Calculated properties

crystal & symmetry & theory & mean polar phonon frequency [cm⁻¹] \\
\hline
CoMn2O4 & I41/amd & derived from displacements and Berry phases for the dielectric response (r2SCAN+U) & 330 \\